Simulation summary

1. Sr3Au2In4 (C2/m): r2SCAN elastic tensor component C11 75.3 GPa, elastic tensor component C12 40.8 GPa, elastic tensor component C13 20.6 GPa, elastic tensor component C22 83.8 GPa, elastic tensor component C23 38.4 GPa, elastic tensor component C33 73.4 GPa
2. AmMg3P3 (P63/mmc): r2SCAN 6d-projected local density of states at the Fermi level per eV per americium atom 0.13, 5f-projected local density of states at the Fermi level per eV per americium atom 1.81, 3p-projected local density of states at the Fermi level per eV per phosphorus atom 0.32
3. Mg2Ga2S5 (P-3m1): HSE06+D3 a 3.687 Å, cell length c 15.31 Å, mass per unit volume 3.209 g/cc, mean NN distance 2.337 Å, min. Mg–1NN distance 2.511 Å, distance from magnesium to the furthest atom in its first coordination sphere 2.605 Å
4. tungsten ruthenium carbide (W₂RuC) (#164): r2SCAN magnetization M 0.00 Bohr magnetons per atom
5. GeNa₂O₅Sn (#129): r2SCAN shifted to the HSE06 gap refractive index n (λ → ∞) 1.74, electronic dielectric constant 3.02, real part of the complex refractive index at 589 nm 1.77, zero-frequency electronic birefringence Δn(0) 0.022, birefringence Δn at 589 nm 0.021, Abbe no. 29
6. potassium chromium sulfide (K₃Cr₁₁S₁₈) (#12), 300 K: r2SCAN median v_g (heat carriers, highest-κ direction) 2.1 km/s, median phonon lifetime (heat-carrying modes, κ_max direction) 5.4 ps
7. La₄₀O₆₀ glass (at.%), Cᵢ center, mean value for the sites sampled: HSE06 (remark: this method failed its lab check; a learned potential made the glass; often metastable) (-/+) defect level above the top of the valence band 3.42 eV, (-/+) defect level below the bottom of the conduction band 1.37 eV, (2-/0) defect level above the top of the valence band 3.36 eV, (2-/0) defect level below the bottom of the conduction band 1.43 eV
8. ScInSn2 (P4/mmm): r2SCAN spectral position of the reflectivity minimum 420 nm, minimum reflectance of the dip 51 %
9. Mo₂C contact on InAlP₂(110): r2SCAN interfacial energy 1.56 J/m2
10. C (carbon) (#227), Fᵢ center: r2SCAN with HSE06 band edges N_unpaired (q = +1) 0.00, N_unpaired (q = 0) 1
11. Ba₂Mg₂Bi₃ intermetallic (#12): r2SCAN+rVV10 ΔE_hull 3 meV per atom, E_coh per atom 3.13 eV/atom, mass per unit volume 6.30 g/cc, ΔE_f with SOC -0.863 eV/atom
12. HfZrPd4In2 (P-6m2), (11-20) surface, 6.7 Å film: r2SCAN D(E) averaged from about 0.2 eV below to about 0.2 eV above E_F 0.760 states/eV per atom